We ran PET-OMAD-S (machine-learned potential) on Na2InAlSe3S (P1) and found that its S-wave velocity of the polycrystalline material is 1.520 km/s and its θD from elastic constants is 170.2 K.
When ordered Sr₀.₅Ca₀.₅O (I4₁/amd, no. 141) is calculated with DFT-PBEsol, the S-wave velocity of the polycrystalline material is 3.926 km/s and the θD from elastic constants is 522.6 K.
We ran PET-OMat-S (machine-learned potential) on Ba₄BrH₄I₃Se₄ (Cm, no. 8) and found that its S-wave velocity of the polycrystalline material is 1.099 km/s and its θD from elastic constants is 111.4 K.
When Al₂AsIn₂Sb₃ (P4̄m2, no. 115) is calculated with DFT-PBEsol, the S-wave velocity of the polycrystalline material is 2.290 km/s and the θD from elastic constants is 244.2 K.
We ran PET-MAD-S 1.6 (machine-learned potential) on BaMoW2Se3 (P21/m) and found that its S-wave velocity of the polycrystalline material is 1.830 km/s and its θD from elastic constants is 213.8 K.
We ran DFT-PBEsol on Al₈CaCdO₁₄ (C2, no. 5) and found that its S-wave velocity of the polycrystalline material is 3.624 km/s and its θD from elastic constants is 525.1 K.